Simulation summary

VNb2TaO8 in P2/m, Sc substituting for Nb, 1 in 4
functional: TM
density of states N(E) averaged over approximately E_F ± 0.4 eV: 0.307 states/eV per atom
DOS spin polarization near E_F: 48.57 %
total spin moment per cell: 5.937 Bohr magnetons
maximum spin magnetic moment on a single atom: 2.021 Bohr magnetons

TiNi6Ge in P4/mmm, Cu substituting for Ni (next to 8 Ni and 4 Ti), 1 in 24
functional: DFT-PBEsol
density of states N(E) averaged over approximately E_F ± 0.4 eV: 0.477 states/eV per atom

Sc4Ge2Sb in I-42d, As at the Sb position, 1 in 4
functional: DFT-PBEsol
density of states N(E) averaged over approximately E_F ± 0.4 eV: 0.727 states/eV per atom

V3Fe in Pm-3n, Cr at the Fe position, 1 in 8
functional: OFR2
density of states N(E) averaged over approximately E_F ± 0.4 eV: 0.889 states/eV per atom

Mg4RhCu3 in P4/mmm, Au at the Rh position, 1 in 4
functional: DFT-PBEsol
density of states N(E) averaged over approximately E_F ± 0.4 eV: 0.359 states/eV per atom

Ca4PdAg in P4/mcc
functional: MS1
density of states N(E) averaged over approximately E_F ± 0.4 eV: 0.634 states/eV per atom

AgMgZn4 in P-6
functional: DFT-HSE06
density of states N(E) averaged over approximately E_F ± 0.4 eV: 0.188 states/eV per atom
modulus of rigidity (Hill average): 35.60 GPa
Young's modulus E in the Hill approximation: 89.67 GPa
frequency of the highest optical mode at Γ in the computed cell: 243.4 1/cm
Voigt-Reuss-Hill Poisson ratio ν_VRH: 0.259
polycrystalline longitudinal sound velocity: 4.026 km/s

NbCoNiSi2 in F222
functional: vdW-DF-C09
density of states N(E) averaged over approximately E_F ± 0.4 eV: 0.650 states/eV per atom
DOS spin polarization near E_F: 1.09 %
maximum spin magnetic moment on a single atom: 0.105 Bohr magnetons

TiSn2S6, vanadium at the Sn position in a sheet, 25% V
functional: DFT-PBEsol
remark: doubtful: the moment doesn't fit the electron count, so bands are partly filled on this k-mesh
density of states N(E) averaged over approximately E_F ± 0.4 eV: 0.313 states/eV per atom
DOS spin polarization near E_F: 41.66 %
total spin moment per cell: 0.886 Bohr magnetons
maximum spin magnetic moment on a single atom: 0.715 Bohr magnetons

ZrSiSe4 in I41/a
functional: WC
density of states N(E) averaged over approximately E_F ± 0.4 eV: 0.182 states/eV per atom

Mn3Co in Fm-3m, Fe substituting for Mn (next to 8 Mn), 1 in 24
functional: DFT-PBEsol
remark: doubtful
density of states N(E) averaged over approximately E_F ± 0.4 eV: 1.188 states/eV per atom
DOS spin polarization near E_F: 32.44 %
total spin moment per cell: 46.08 Bohr magnetons
maximum spin magnetic moment on a single atom: 2.544 Bohr magnetons

V2Pt2S6TeSe in Cm
functional: DFT (LDA)
density of states N(E) averaged over approximately E_F ± 0.4 eV: 0.500 states/eV per atom
DOS spin polarization near E_F: 40.36 %
maximum spin magnetic moment on a single atom: 1.008 Bohr magnetons

Ta2Sn2S7Se in P3m1
functional: optB86b-vdW
density of states N(E) averaged over approximately E_F ± 0.4 eV: 0.319 states/eV per atom

ZrCuSiP in P4/nmm
functional: optB88-vdW
density of states N(E) averaged over approximately E_F ± 0.4 eV: 0.193 states/eV per atom

Nb6Mo5Ni in Immm
functional: vdW-DF-cx
density of states N(E) averaged over approximately E_F ± 0.4 eV: 0.742 states/eV per atom

Ni3AgIn4 in Im-3m
functional: DFT (LDA)
remark: doubtful
density of states N(E) averaged over approximately E_F ± 0.4 eV: 0.443 states/eV per atom

ScHfSb in P4/nmm, In at the Sb position, 1 in 8
functional: r2SCAN+SOC
density of states N(E) averaged over approximately E_F ± 0.4 eV: 0.714 states/eV per atom

Ag6InGa8 in R-3, neutral missing Ag atom, 30-atom cell
functional: vdW-DF-cx
density of states N(E) averaged over approximately E_F ± 0.4 eV: 0.303 states/eV per atom

Sn7SSe5Te in R3m, on the lattice of Ge7SSe5Te
functional: DFT (LDA)
density of states N(E) averaged over approximately E_F ± 0.4 eV: 0.138 states/eV per atom

RhPtCuAl in F-43m, Ni at the Cu position, 1 in 8
functional: DFT-PBEsol
density of states N(E) averaged over approximately E_F ± 0.4 eV: 0.535 states/eV per atom
DOS spin polarization near E_F: -11.17 %
maximum spin magnetic moment on a single atom: 0.558 Bohr magnetons

Bi2O2Te in I4/mmm
functional: BEEF-vdW
density of states N(E) averaged over approximately E_F ± 0.4 eV: 0.076 states/eV per atom
frequency of the highest optical mode at Γ in the computed cell: 421.2 1/cm

NiAlCl6 in C2/m, +4.5% biaxial strain in the (100) plane
functional: DFT (LDA)
density of states N(E) averaged over approximately E_F ± 0.4 eV: 0.392 states/eV per atom
DOS spin polarization near E_F: 55.23 %
maximum spin magnetic moment on a single atom: 0.634 Bohr magnetons

In3Se4 in P-43m
functional: DFT-PBEsol
density of states N(E) averaged over approximately E_F ± 0.4 eV: 0.349 states/eV per atom
modulus of rigidity (Hill average): 4.28 GPa
Young's modulus E in the Hill approximation: 12.14 GPa
elastic stiffness constant C11: 28.43 GPa
elastic stiffness constant C12: 23.33 GPa
elastic stiffness constant C44: 6.04 GPa

La8Rh5Ag in I-4
functional: DFT (LDA)
density of states N(E) averaged over approximately E_F ± 0.4 eV: 0.650 states/eV per atom

orthorhombic MnCoSi, +1% biaxial strain in the (001) plane
functional: optB88-vdW
density of states N(E) averaged over approximately E_F ± 0.4 eV: 0.713 states/eV per atom
DOS spin polarization near E_F: -19.90 %
maximum spin magnetic moment on a single atom: 2.841 Bohr magnetons
expt.: unstrained MnCoSi (TiNiSi type, Pnma): ordered moment = 3 μB (for Mn, approximate)

Zr12PdIn3 in P4/mmm
functional: N12
density of states N(E) averaged over approximately E_F ± 0.4 eV: 1.063 states/eV per atom

Hf4PdGa in P4/mcc, In at the Pd position, 1 in 4
functional: DFT-PBEsol
density of states N(E) averaged over approximately E_F ± 0.4 eV: 1.038 states/eV per atom

VNi2Al in P4/mmm
functional: HISS
density of states N(E) averaged over approximately E_F ± 0.4 eV: 0.497 states/eV per atom

Ti6Ge2Pt in P-62m
functional: DFT-PBEsol
density of states N(E) averaged over approximately E_F ± 0.4 eV: 0.988 states/eV per atom

B1 indium phosphide, Si at the In position, 1 in 16
functional: DFT-PBEsol
density of states N(E) averaged over approximately E_F ± 0.4 eV: 0.483 states/eV per atom

RuRhAl12 in Amm2, neutral B interstitial, 28-atom cell
functional: DFT-r2SCAN
density of states N(E) averaged over approximately E_F ± 0.4 eV: 0.297 states/eV per atom

TiAg in R-3m
functional: PBEsol+SOC
density of states N(E) averaged over approximately E_F ± 0.4 eV: 1.237 states/eV per atom